First-principles data

Task: estimate the r2SCAN and r2SCAN+rVV10 result for ordered GeTe₀.₅Se₀.₅ (space group Pmc2₁).
Answer: static k value 158.0

Q: What does SevenNet-0 (machine-learned potential) give for PtCaGe (space group Imm2)?
A: The minimum optical phonon frequency ω_min at the Γ point (imaginary modes negative) is 57.12 cm⁻¹.

Task: estimate the r2SCAN result for RuCoP (space group Pnma).
Answer: average Bader volume per Co atom 9.3 Å³, average Bader volume per Ru atom 13.5 Å³ and average Bader volume per P atom 11.9 Å³

Q: What does LDA give for ordered Mg₀.₂₅Zn₀.₇₅O (space group Cmcm) (remark: doubtful: it includes the strain energy of another functional's geometry)?
A: The ΔHf is -1.88 eV atom⁻¹.

Task: estimate the r2SCAN+rVV10 result for C₁₈H₁₃NO (space group C2/c).
Answer: nearest-neighbour bond length d(C–H) 1.08 angstrom, nearest-neighbour bond length d(C–O) 1.37 angstrom, closest C–C contact distance 1.38 angstrom and nearest-neighbour bond length d(C–N) 1.40 angstrom

Q: What does HSE06+D3 give for PtS (space group P42/mmc)?
A: The ΔHf is -0.57 eV atom⁻¹.
When it is measured, the formation enthalpy is -81.6 kJ/mol (cooperite).

Task: estimate the r2SCAN+U result for MoCrAlO₆ (space group P4₂nm).
Answer: main component Vzz of the EFG tensor at Al 0.55 ×10²¹ V/m², asymmetry parameter of the electric field gradient at Al 0.56, modulus of the aluminum nuclear quadrupole coupling e²Qq/h 1.95 MHz, highest nuclear quadrupole resonance frequency of aluminum 0.555 MHz, main component Vzz of the EFG tensor at Cr 0.17 ×10²¹ V/m² and asymmetry parameter of the electric field gradient at Cr 0.52

Q: What does HSE06+SOC give for hole transport in L11 AgSbTe₂?
A: The (PF/τ)_max (300 K) is 29 ×10¹⁰ W/(m K² s), the (PF/τ)_max (600 K) is 70 ×10¹⁰ W/(m K² s) and the (PF/τ)_max (900 K) is 92 ×10¹⁰ W/(m K² s).

Task: estimate the r2SCAN+U result for Np₂ScNaO₈ (space group Cmmm).
Answer: V/N 13.3 Å³/atom

Task: estimate the BEEF-vdW result for AuAg₃La₆ (space group Amm2).
Answer: V/N 30.3 Å³/atom

Task: estimate the HSE06 result for LiZrRhSi (space group F-43m).
Answer: CBM effective mass 1.36 m_e

Q: What does r2SCAN+rVV10 with HSE06 band edges give for P63/mcm Ti5Si3(10-10) on I-43d Bi4Ge3O12(110) (remark: this method failed a lab check: a barrier's change between two metals on one substrate)?
A: The ΦBp is 3.06 eV.